| Compound | Space group | System | Theory | Remark | Result |
|---|---|---|---|---|---|
| ZnPdZrHf | #99 | - | DFT-r2SCAN | - | energy above the convex hull 73 meV atom⁻¹; atomization energy per atom 4.84 eV per atom; density of states at the Fermi energy 0.70 per eV per atom; bare linear specific-heat coefficient γ_b 6.56 mJ/(mol K²); calculated density 10.04 g/cc; heat of formation with spin-orbit effects included -0.431 eV per atom |
| AgMg11Y | #12 | - | DFT-r2SCAN | - | energy above the convex hull 4 meV atom⁻¹; atomization energy per atom 2.06 eV per atom; density of states at the Fermi energy 0.36 per eV per atom; bare linear specific-heat coefficient γ_b 11.0 mJ/(mol K²); calculated density 2.62 g/cc |
| BaMnPO4F2 | #14 | - | r2SCAN+U | - | vibrational entropy at 50 K 17.1 J/(mol K); vibrational entropy at 100 K 54.0 J/(mol K); vibrational entropy at 200 K 127.8 J/(mol K); vibrational entropy at 298 K 188.1 J/(mol K); vibrational entropy at 600 K 317.7 J/(mol K); vibrational entropy at 1000 K 424.8 J/(mol K) |
| MoIrSi | Imma | - | PBEsol+DMFT | - | electronic heat capacity coefficient 4.464 mJ/(mol K²) |
| Mo2C (molybdenum hemicarbide) | #166 | (11-20) slab, 5.9 Å film | PBEsol+DMFT | - | electronic heat capacity coefficient 6.927 mJ/(mol K²) |
| AlCr4B6 MAB phase | - | - | DFT-r2SCAN | - | vibrational entropy at 50 K 1 J/(mol K); vibrational entropy at 100 K 15 J/(mol K); vibrational entropy at 200 K 73 J/(mol K); vibrational entropy at 298 K 133 J/(mol K); vibrational entropy at 600 K 282 J/(mol K); vibrational entropy at 1000 K 410 J/(mol K) |
| ZrO (zirconium(II) oxide) | #12 | - | a learned potential, harmonic, at constant volume, without any electrons' part, on a structure that the potential relaxed and DFT didn't | - | constant-volume heat capacity C_V at 298 K (MLIP, harmonic approximation) 40.8 J/(mol K) |
| AgMgY | #189 | - | DFT-r2SCAN | - | vibrational entropy at 50 K 16.2 J/(mol K); vibrational entropy at 100 K 45.9 J/(mol K); vibrational entropy at 200 K 89.1 J/(mol K); vibrational entropy at 298 K 117.0 J/(mol K); vibrational entropy at 600 K 168.3 J/(mol K); vibrational entropy at 1000 K 206.1 J/(mol K) |
| AuCu3-type Pd3Mg | - | - | DFT-r2SCAN | - | vibrational entropy at 50 K 14.4 J/(mol K); vibrational entropy at 100 K 48.0 J/(mol K); vibrational entropy at 200 K 102.8 J/(mol K); vibrational entropy at 298 K 139.6 J/(mol K); vibrational entropy at 600 K 207.6 J/(mol K); vibrational entropy at 1000 K 258.0 J/(mol K) |
| Ga2AlTe3 | C2/m | - | r2SCAN+rVV10 | - | isochoric molar heat capacity at 50 K 60.0 J/(mol K); isochoric molar heat capacity at 100 K 102.0 J/(mol K); isochoric molar heat capacity at 200 K 132.6 J/(mol K); isochoric molar heat capacity at 298 K 141.0 J/(mol K); isochoric molar heat capacity at 600 K 147.6 J/(mol K); isochoric molar heat capacity at 1000 K 148.8 J/(mol K) |
| RhErSr3O6 | #167 | - | DFT-r2SCAN | - | isochoric molar heat capacity at 50 K 41 J/(mol K); isochoric molar heat capacity at 100 K 108 J/(mol K); isochoric molar heat capacity at 200 K 190 J/(mol K); isochoric molar heat capacity at 298 K 228 J/(mol K); isochoric molar heat capacity at 600 K 261 J/(mol K); isochoric molar heat capacity at 1000 K 270 J/(mol K) |
| Mo3NbTaTi | #35 | - | PBEsol+DMFT | - | electronic heat capacity coefficient 15.204 mJ/(mol K²) |
| Ga4Ti3Hf2 | #14 | - | DFT-r2SCAN | - | energy above the convex hull 0.0 meV atom⁻¹; atomization energy per atom 4.80 eV per atom; density of states at the Fermi energy 0.56 per eV per atom; bare linear specific-heat coefficient γ_b 11.79 mJ/(mol K²); calculated density 8.32 g/cc; heat of formation with spin-orbit effects included -0.562 eV per atom |
| AlCo2Mg3La2 | #8 | - | DFT-r2SCAN | - | energy above the convex hull 122 meV atom⁻¹; atomization energy per atom 3.36 eV per atom; density of states at the Fermi energy 0.63 per eV per atom; bare linear specific-heat coefficient γ_b 11.84 mJ/(mol K²); calculated density 4.85 g/cc |
| Au-alloyed Ag3Sn (Au site fraction 7/18 on the Ag sublattice) | - | - | DFT-r2SCAN | - | relative volume change upon formation from the pure elements -5.21 %; enthalpy of formation -0.0602 eV/atom; energy above the convex hull of competing phases 0.036 eV/atom |
| Co3MnNb2 | #166 | - | DFT-r2SCAN | - | energy above the convex hull 122 meV atom⁻¹; atomization energy per atom 5.12 eV per atom; density of states at the Fermi energy 0.94 per eV per atom; bare linear specific-heat coefficient γ_b 13.32 mJ/(mol K²); calculated density 8.76 g/cc |
| AlGaPSb | #25 | - | PET-OMAD-S (machine-learned potential) | - | lowest Γ-point phonon frequency excluding acoustic modes (imaginary reported as negative) 75.31 cm-1; directionally averaged linear coefficient of thermal expansion (CTE) at 300 K 4.287 ppm/°C; Grüneisen parameter at 300 K 0.526; isobaric heat capacity C_p at T = 300 K 90.04 J/(mol K); entropy at 298.15 K 121.64 J/(mol K) |
| PtNiAl3 | #156 | - | PBEsol+DMFT | - | electronic heat capacity coefficient 2.575 mJ/(mol K²) |
| Rh6HfGe3P | #187 | - | DFT-r2SCAN | - | energy above the convex hull 72 meV atom⁻¹; atomization energy per atom 5.61 eV per atom; density of states at the Fermi energy 0.46 per eV per atom; bare linear specific-heat coefficient γ_b 12.0 mJ/(mol K²); calculated density 10.76 g/cc; heat of formation with spin-orbit effects included -0.698 eV per atom |
| In3Pd2Mg2 | #12 | - | DFT-r2SCAN | - | energy above the convex hull 16 meV atom⁻¹; atomization energy per atom 3.16 eV per atom; density of states at the Fermi energy 0.26 per eV per atom; bare linear specific-heat coefficient γ_b 4.34 mJ/(mol K²); calculated density 7.08 g/cc |
| BaPtGe | Pnma | - | DFT-r2SCAN | - | energy above the convex hull 114 meV atom⁻¹; atomization energy per atom 4.77 eV per atom; density of states at the Fermi energy 0.22 per eV per atom; bare linear specific-heat coefficient γ_b 1.56 mJ/(mol K²); calculated density 8.18 g/cc; heat of formation with spin-orbit effects included -0.888 eV per atom |
| amorphous Zn0.64In0.36Ox | - | - | r2SCAN+rVV10 | a learned potential made the glass | S_vib(300 K) 2.83 k_B per atom; zero point energy E_ZP 57.8 meV atom⁻¹ |
| MnCu2Rb2Te4 | #12 | - | r2SCAN+rVV10 | - | energy above the convex hull 46 meV atom⁻¹; atomization energy per atom 3.22 eV per atom; density of states at the Fermi energy 0.32 per eV per atom; bare linear specific-heat coefficient γ_b 6.75 mJ/(mol K²); calculated density 5.37 g/cc; heat of formation with spin-orbit effects included -0.620 eV per atom |
| amorphous Al0.72Sr0.28O1.36 | - | - | r2SCAN+rVV10 | a learned potential made the glass | S_vib(300 K) 2.07 k_B per atom; zero point energy E_ZP 80.6 meV atom⁻¹ |